compound	space group	method	result
RbLiNp2Se4	Cmcm	r²SCAN+rVV10 shifted to the HSE06 gap	refractive index at long wavelengths 2.83; electronic permittivity 8.02; refractive index at 589 nm 2.51; birefringence at long wavelengths 1.134; birefringence at 589 nm 0.388; onset of direct absorption at 1 per μm 1.03 eV
kullerudite (NiSe2)	-	r²SCAN shifted to the HSE06 gap	refractive index at long wavelengths 3.73; electronic permittivity 13.9; refractive index at 589 nm 4.82; birefringence at long wavelengths 0.317; birefringence at 589 nm 0.640; onset of direct absorption at 1 per μm 1.79 eV
CaIrF6·2H2O	P21/c	r²SCAN shifted to the HSE06 gap	refractive index at long wavelengths 1.57; electronic permittivity 2.48; refractive index at 589 nm 1.61; birefringence at long wavelengths 0.033; birefringence at 589 nm 0.033; onset of direct absorption at 1 per μm 2.27 eV
K6Co2O7	P21/c, No. 14	r²SCAN+U shifted to the HSE06 gap	refractive index at long wavelengths 1.80; electronic permittivity 3.25; refractive index at 589 nm 1.89; birefringence at long wavelengths 0.030; birefringence at 589 nm 0.035; Abbe number 10
Cs2PbZnO4	I-4, No. 82	r²SCAN shifted to the HSE06 gap	refractive index at long wavelengths 2.01; electronic permittivity 4.03; refractive index at 589 nm 2.17; birefringence at long wavelengths 0.048; birefringence at 589 nm 0.004; onset of direct absorption at 1 per μm 2.42 eV
C8H8BrNO2	P21, No. 4	r²SCAN+rVV10 shifted to the HSE06 gap	refractive index at long wavelengths 1.80; electronic permittivity 3.26; refractive index at 589 nm 1.87; birefringence at long wavelengths 0.379; birefringence at 589 nm 0.433; Abbe number 15
V3SCl7	Cm, No. 8	r²SCAN+U+rVV10 shifted to the HSE06 gap	refractive index at long wavelengths 2.10; electronic permittivity 4.41; refractive index at 589 nm 2.23; birefringence at long wavelengths 0.217; birefringence at 589 nm 0.330; onset of direct absorption at 1 per μm 2.58 eV
BaPtH4	Immm, No. 71	r²SCAN shifted to the HSE06 gap	refractive index at long wavelengths 2.15; electronic permittivity 4.61; refractive index at 589 nm 2.25; birefringence at long wavelengths 0.091; birefringence at 589 nm 0.149; Abbe number 13
K2SrThSe4	P2/m	r²SCAN+rVV10 shifted to the HSE06 gap	refractive index at long wavelengths 2.20; electronic permittivity 4.84; refractive index at 589 nm 2.33; birefringence at long wavelengths 0.119; birefringence at 589 nm 0.153; Abbe number 12
C18H16ClN3O2	P-1, No. 2	r²SCAN+rVV10 shifted to the HSE06 gap	refractive index at long wavelengths 1.78; electronic permittivity 3.16; refractive index at 589 nm 1.83; birefringence at long wavelengths 0.270; birefringence at 589 nm 0.316; Abbe number 20
Cs2Pb(SO4)2	R-3m, No. 166	r²SCAN shifted to the HSE06 gap	refractive index at long wavelengths 1.72; electronic permittivity 2.96; refractive index at 589 nm 1.74; birefringence at long wavelengths 0.003; birefringence at 589 nm 0.004; Abbe number 53
Rb2Li2ZrTe4	C222, No. 21	r²SCAN+rVV10 shifted to the HSE06 gap	refractive index at long wavelengths 2.29; electronic permittivity 5.23; refractive index at 589 nm 2.52; birefringence at long wavelengths 0.031; birefringence at 589 nm 0.057; onset of direct absorption at 1 per μm 2.65 eV